LC-ωPBE gives RbLiHgTe2 (I-4m2) a unit-cell volume of 314.2 Å³ and a number of atoms in the cell of 10.
HSE12 gives Cd2VO4 (C2/m, monoclinic) a volume of the unit cell (Z = 2) of 183.6 Å³ and a volume per atom of 13.11 Å³.
SevenNet-l3i5 (machine-learned potential) predicts that Ba2PVN4 (P4mm, tetragonal) has a volume of the unit cell of 124.1 Å³ and a number of formula units Z of 1.
PET-OMat-S (machine-learned potential) gives calcite-type ScBO3 a cell volume (hexagonal axes, Z = 6) of 308.3 Å³.
r2SCAN+rVV10 predicts that Sc5GeBi4 (I4/m, tetragonal) has a cell volume (Z = 2) of 511.2 Å³.
HSE predicts that Mg2Zn2Ta2O9 (P-3c1, trigonal) has a cell volume V of 327.0 Å³ and a number of formula units Z of 2.
r²SCAN gives Ga4SbAs3 (P3m1) a conventional cell volume of 194.1 Å³, a number of atoms in the cell of 8 and a volume per atom of 24.27 Å³.
r²SCAN gives Ra2TeF2 (I4/mmm, tetragonal) a unit cell volume (10 atoms) of 292.5 Å³ and a volume per atom of 29.25 Å³.
rSCAN gives SnHfO3 (R3m, rhombohedral) a unit-cell volume (hexagonal axes, 15 atoms) of 215.0 Å³.
r2SCAN+rVV10 gives NaAgSnSe3 (P21/m) a cell volume V (12 atoms) of 298.8 Å³ and a volume per atom of 24.90 Å³.
r2SCAN+U predicts that NiCoAlO4 (Imma, orthorhombic) has a volume of the conventional unit cell of 261.8 Å³ and a number of formula units Z of 4.
r²SCAN gives Ba3Y4O9 (R3, rhombohedral) a cell volume (hexagonal axes) of 817.9 Å³ and a number of formula units Z of 3.
r2SCAN+rVV10 predicts that RbTl2TaSe4 (I-42m, tetragonal) has a cell volume V of 508.5 Å³ and a number of formula units Z of 2.
GGA-PBE predicts that Co2RuSi (Fm-3m) (remark: doubtful) has a unit cell volume (16 atoms) of 193.1 Å³.
GGA-PBEsol gives Y2MgTe2 (P4/nmm, tetragonal) a unit cell volume (10 atoms) of 266.5 Å³.
r²SCAN predicts that zinc-blende AlP (F-43m) has a volume of the conventional unit cell (8 atoms) of 164.5 Å³.
GGA-PBEsol predicts that Ca2ZnMoO6 (I4/m, tetragonal) has a unit cell volume (20 atoms) of 231.3 Å³ and a volume per atom of 11.56 Å³.
WC gives SrMnF6 (P312) a unit cell volume of 121.5 Å³ and a number of formula units Z of 1.
r²SCAN predicts that Y2Ni2Al (Immm, orthorhombic) has a volume of the conventional unit cell of 186.9 Å³, a number of formula units Z of 2 and a volume per atom of 18.69 Å³.
MACE-MPA-0+D3(BJ) (machine-learned potential) gives K2TlBiI4Br2 (P1, triclinic) a cell volume of 435.2 Å³ and a number of formula units Z of 1.
PET-OMAD-S (machine-learned potential) gives Ba8Cu3Au3Zn2 (Fmm2, orthorhombic) a unit cell volume of 2025 Å³ and a number of atoms in the cell of 64.
PET-OMat-S+D3(BJ) (machine-learned potential) gives Cu2CdSiTe4 (Ama2, orthorhombic) a volume of the unit cell (32 atoms) of 878.1 Å³ and a volume per atom of 27.44 Å³.
rev-vdW-DF2 predicts that La3InTe6 (R3m, rhombohedral) has a conventional cell volume (hexagonal axes) of 1114 Å³ and a number of atoms in the cell of 30.
PET-OMAD-S (machine-learned potential) predicts that ZrCdAg2 (I-4m2) has a volume of the conventional unit cell (Z = 2) of 147.6 Å³.
GGA-PBEsol predicts that barite-type BaCrO4 has a unit cell volume of 359.4 Å³, a number of formula units Z of 4 and a volume per atom of 14.97 Å³.
r2SCAN+rVV10 predicts that 3R-MoS2 has a unit-cell volume (hexagonal axes) of 162.0 Å³ and a number of formula units Z of 3.
PET-OMat-S (machine-learned potential) gives Sb2RuFeO6 (R3, rhombohedral) a volume of the conventional unit cell (hexagonal axes, 30 atoms) of 399.2 Å³.
r2SCAN+U gives YbV2O6 (C2/m, monoclinic) a cell volume V of 213.7 Å³ and a number of formula units Z of 2.
GGA-PBE gives Ni4Hf4Ge7 (I4/mmm, tetragonal) a cell volume V (60 atoms) of 921.6 Å³ and a volume per atom of 15.36 Å³.
GGA-PBEsol gives HgZn3Se3Te (P3m1, trigonal) a cell volume of 201.3 Å³ and a number of formula units Z of 1.
r2SCAN+rVV10 gives Cs2NaAlAs2 (Ibam, orthorhombic) a unit cell volume (Z = 4) of 730.8 Å³.
PET-OMAD-S+D3(BJ) (machine-learned potential) gives BeZn4Se3Te2 (Imm2) a unit-cell volume of 451.9 Å³ and a number of formula units Z of 2.